{"compound": "α-MoCl3", "space_group": "C2/m", "method": "r²SCAN+rVV10", "largest local moment [μ_B]": 1.63, "saturation magnetization [T]": 0.00}
{"compound": "As1 Na1 Ni1 O4", "space_group": "R-3", "method": "r²SCAN+U", "largest local moment [μ_B]": 1.71, "saturation magnetization [T]": 0.00, "E(lowest non-FM order) − E(FM) [meV per magnetic atom]": -4}